Compound  Symmetry  Theory  Remark  Result
CuMgP2O7  P-1  r2SCAN+U+rVV10  -  volume of the conventional unit cell (Z = 2) 238.5 Å³
defect chalcopyrite CdAl2Se4  I-4  r2SCAN+rVV10  -  volume of the unit cell 357.4 Å³; number of atoms in the cell 14; volume per atom 25.53 Å³
CoMo₂Ni  Pmmm  PET-OMat-S (machine-learned potential)  -  unit cell volume 52.05 Å³; number of formula units Z 1
K₂O₅Si₂  Cc  r2SCAN+D3  -  conventional cell volume 1616 Å³; number of atoms in the cell 108; volume per atom 14.96 Å³
PbPd2Te6  P-3m1  r2SCAN  -  unit cell volume (Z = 1) 247.2 Å³; volume per atom 27.47 Å³
Hf₂VY  Pmm2  PBE  -  cell volume 89.65 Å³; number of atoms in the cell 4; volume per atom 22.41 Å³
Cd3Mg2SeTe4  R3m  LDA  -  volume of the conventional unit cell (hexagonal axes) 938.5 Å³; number of formula units Z 3; volume per atom 31.28 Å³
Pb₅SSeTe₃  I4mm  PBE  -  volume of the conventional unit cell (20 atoms) 658.1 Å³; volume per atom 32.91 Å³
AlLuO₃  Pmc2₁  r2SCAN+rVV10  -  unit cell volume (10 atoms) 106.5 Å³
LaO₉Os₃  P3̄c1  HSE06  -  cell volume 331.8 Å³; number of formula units Z 2
2H-SSeW  -  LDA  -  volume of the unit cell 110.0 Å³; number of formula units Z 2
double perovskite AgCs₂F₆K  -  MACE-MPA-0 (machine-learned potential)  -  conventional cell volume (40 atoms) 848.9 Å³
Ga₄Hf₃N₂Ti₉  Fmmm  r2SCAN  -  unit cell volume (72 atoms) 1128 Å³
LaSeO3H  P21/m  r2SCAN+D4  -  unit cell volume 227.1 Å³; number of atoms in the cell 12
CdPb₃S₄  P4̄3m  AM05  -  conventional cell volume 266.0 Å³; number of atoms in the cell 8
C₂CaCu  Amm2  vdW-DF3-opt1  -  unit cell volume 101.7 Å³; number of atoms in the cell 8
Hf₃Sn  P6₃/mmc  PBEsol  -  unit-cell volume 167.0 Å³; number of atoms in the cell 8
C₂₄H₃₀N₄NiO₂  P1̄  r2SCAN+rVV10  -  volume of the unit cell (61 atoms) 542.3 Å³; volume per atom 8.890 Å³
Li2PbS2Se  Cmc21  LAK  -  conventional cell volume 596.5 Å³; number of atoms in the cell 24
Cr₂O₃  Ia3̄  r2SCAN+U  -  conventional cell volume 802.4 Å³; number of atoms in the cell 80
BSe  Fmm2  SevenNet-0+D3(BJ) (machine-learned potential)  doubtful: it relaxed to a cell whose proportions differ from the given one's by over 8%  conventional cell volume 253.4 Å³; number of formula units Z 8
Sc2Cu4Be3  Fmmm  r2SCAN  -  volume of the unit cell (Z = 4) 450.7 Å³; volume per atom 12.52 Å³
BaMgAsF  P4/nmm  vdW-DF-cx  -  volume of the unit cell 184.5 Å³; number of atoms in the cell 8
CoCuSn₈  C222  PBE  -  unit cell volume 483.3 Å³; number of formula units Z 2; volume per atom 24.16 Å³
Al₂Y  I4/mmm  LDA  -  unit cell volume 119.8 Å³; number of formula units Z 2
InPt₅  Cmmm  r2SCAN  -  unit cell volume 190.6 Å³; number of formula units Z 2
BaF₂I₂Mg  Cm  r2SCAN  -  unit cell volume 666.2 Å³; number of atoms in the cell 24; volume per atom 27.76 Å³
AlHg₂  Cmmm  LDA  -  unit cell volume (Z = 4) 246.5 Å³
Ag₂CuFr₃Sb₂  C2/m  HSE06  -  unit-cell volume 629.7 Å³; number of formula units Z 2; volume per atom 39.36 Å³
BiLiO₃  R3̄  r2SCAN+D4  -  conventional cell volume (hexagonal axes, Z = 6) 367.8 Å³; volume per atom 12.26 Å³
Sb₃ScSe₄Te₂  Pm  rVV10  -  unit cell volume (Z = 1) 292.4 Å³
Cr₆InO₂₄Rb₂Tl₃  P3̄  r2SCAN+rVV10  -  unit-cell volume (36 atoms) 553.7 Å³